rMS-RPBEl run on HfZrIn in #129 finished: unit cell volume (6 atoms) = 137.9 Å³
MS0 run on Pb2AlNbO6 in #225 finished: volume of the unit cell (Z = 4) = 482.7 Å³
r²SCAN+rVV10 run on BiIn3Te2 in #164 finished: unit cell volume = 178.4 Å³, number of formula units Z = 1, volume per atom = 29.73 Å³
DFT-r2SCAN run on Fe15NiP64 in C2 finished: volume of the unit cell (Z = 2) = 2264 Å³
DFT-r2SCAN run on La5Ge3 in #193 finished: volume of the unit cell = 492.2 Å³, number of atoms in the cell = 16, volume per atom = 30.76 Å³
PET-OMAD-S (machine-learned potential) run on LaCu2GaGe in #107 finished: conventional cell volume (10 atoms) = 177.2 Å³
DFT-r2SCAN run on Li2CdTiO4 in #82 finished: unit cell volume = 195.0 Å³, number of atoms in the cell = 16
DFT-PBE run on Cd2HgSe3 in #156 finished: volume of the conventional unit cell = 362.1 Å³, number of atoms in the cell = 12
rev-vdW-DF2 run on SnGeI4 in P2/c finished: volume of the unit cell = 466.1 Å³, number of formula units Z = 2
DFT-r2SCAN run on WMn in #221 finished: unit cell volume = 27.74 Å³, number of formula units Z = 1, volume per atom = 13.87 Å³
r²SCAN+rVV10 run on CsPrHgTe3 in Cmcm finished: cell volume (24 atoms) = 919.2 Å³, volume per atom = 38.30 Å³
DFT-PBEsol run on Sc2CSe in #160 finished: cell volume V (hexagonal axes) = 246.4 Å³, number of atoms in the cell = 12
DFT-r2SCAN run on KLiTe in P4/nmm finished: unit cell volume (Z = 2) = 180.6 Å³
DFT-r2SCAN run on BaSrFe4O8 in P21 finished: volume of the unit cell (28 atoms) = 430.4 Å³
PET-OMat-S (machine-learned potential) run on Ti6CoCuRh4 in #139 finished: volume of the conventional unit cell (24 atoms) = 350.7 Å³
r²SCAN+rVV10 run on LuCoC2 in #38 finished: unit cell volume (8 atoms) = 89.36 Å³